r2SCAN+rVV10 gives cubic InAs(110) deposited on cubic BeSe(110) a work of separation W_sep of 0.199 J/m², a shortest distance across the interface of 2.29 Å and an interface dipole of -0.0918 eV.